[r²SCAN+rVV10] TlAlOS (Pca21): electron mass (along a) = 0.36 m_e, electron mass (along c) = 0.48 m_e, electron mass (along b) = 37 m_e
[r²SCAN+rVV10 with HSE06 band edges] tetragonal ZnGeAs2 (100)/TiO2 (112) (I41/amd) heterostructure: valence offset (film less substrate) = 3.05 eV, conduction offset (film less substrate) = 0.48 eV
[PET-MAD-S 1.6 (machine-learned potential)] trigonal Pb4CdSnS6 (P-3m1, No. 164): lowest optical phonon at the zone centre (negative if imaginary) = 28.26 cm⁻¹
[r²SCAN+rVV10] film of orthorhombic WTe2 (001) on orthorhombic Ca2SnO4 (010) (remark: this method failed a lab check: work of separation): work of separation = 0.451 J/m²
[r2SCAN meta-GGA] monoclinic Ta2Ru3Pt2 (C2/m, No. 12): volume = 15.1 Å³ per atom
[r2SCAN meta-GGA] orthorhombic TaVIrPt (Pmmm, No. 47): nearest neighbours (Ta–Ir) = 2.75 Å, nearest neighbours (V–Pt) = 2.75 Å
[r2SCAN meta-GGA] orthorhombic Ti2NbIn (Cmcm, No. 63): quadrupole coupling size (Nb) = 18.7 MHz, highest NQR line (Nb) = 3.07 MHz, field gradient Vzz (In) = 2.59 ×10²¹ V/m², field gradient's asymmetry (In) = 0.37, quadrupole coupling size (In) = 48.3 MHz, highest NQR line (In) = 7.96 MHz
[r²SCAN+rVV10 with HSE06 band edges] R-3m NaInS2(10-14) on Pm-3m BaSnO3(110): valence offset (film less substrate) = 1.85 eV, conduction offset (film less substrate) = 2.07 eV